First-principles data

orthorhombic Y2CrRu2 (Immm) / HSE12 (remark: doubtful: it relaxed to a cell whose proportions differ from the given one's by over 8%) / unit cell volume (Z = 2): 191.8 Å³ / volume per atom: 19.18 Å³
Ni3Pb (Pm-3m) / PBEsol / unit cell volume (4 atoms): 52.66 Å³ / volume per atom: 13.17 Å³
rhombohedral Be2PoTe (R3m) / r²SCAN+rVV10 / unit cell volume (hexagonal axes, Z = 3): 283.9 Å³ / volume per atom: 23.66 Å³
tetragonal YAuCuSi2 (I-4m2) / r²SCAN-L / unit cell volume: 170.9 Å³ / number of atoms in the cell: 10 / volume per atom: 17.09 Å³
tetragonal LiMgNi3Al2 (I4mm) / r2SCAN / unit cell volume (14 atoms): 181.7 Å³
monoclinic KMgBr2Cl (P2_1/m) / r²SCAN+rVV10 / unit cell volume (Z = 2): 281.0 Å³
tetragonal Cs2CuCl7 (I4/mmm) / r²SCAN+rVV10 / unit cell volume: 568.8 Å³ / number of formula units Z: 2 / volume per atom: 28.44 Å³
rhombohedral elemental antimony / r2SCAN / unit cell volume (hexagonal axes): 188.9 Å³ / number of atoms in the cell: 6 / volume per atom: 31.48 Å³
PtAu4 (I4/m) / PBEsol / unit cell volume: 165.6 Å³ / number of atoms in the cell: 10 / volume per atom: 16.56 Å³
cubic Ni13Ir8Al2B6 (Fm-3m) / r2SCAN / unit cell volume (Z = 4): 1274 Å³ / volume per atom: 10.98 Å³
tetragonal LaC2 (I4/mmm) / r2SCAN / unit cell volume: 102.8 Å³ / number of formula units Z: 2
K4PtH2 (R-3m) / HSE06 / unit cell volume (hexagonal axes, 21 atoms): 700.4 Å³
CeMn7Pt24 (Pm-3m) / r2SCAN / unit cell volume (32 atoms): 490.6 Å³
monoclinic CoNiCu5 (Cm) / EAM (force field) / unit cell volume: 162.4 Å³ / number of formula units Z: 2
elemental bismuth-II / PBEsol / unit cell volume: 129.2 Å³ / number of atoms in the cell: 4
BiTeO4 (Cc) / PBEsol / unit cell volume: 668.2 Å³ / number of atoms in the cell: 48 / volume per atom: 13.92 Å³
AuCoSe2 (P63/mmc) / HSE06 / unit cell volume: 158.2 Å³ / number of atoms in the cell: 8
Mg2ScPd3 (P4/mmm) / HSE12 / unit cell volume (6 atoms): 99.51 Å³
orthorhombic NaTlBr4 (Cmcm) / r²SCAN+rVV10 / unit cell volume: 783.4 Å³ / number of atoms in the cell: 24
tetragonal Hf4CoP (P4/mcc) / PBE / unit cell volume (12 atoms): 215.3 Å³
tetragonal NaPb2BrF4 (P4/mmm) / r2SCAN / unit cell volume: 150.3 Å³ / number of atoms in the cell: 8
rock-salt magnesium selenide / PBEsol / unit cell volume: 161.7 Å³ / number of formula units Z: 4 / volume per atom: 20.21 Å³
tetragonal AgAl7 (P4/mmm) / PBEsol / unit cell volume (Z = 1): 130.2 Å³
InAl3N2As2 (P3m1) / PET-OMAD-S (machine-learned potential) / unit cell volume: 139.8 Å³ / number of atoms in the cell: 8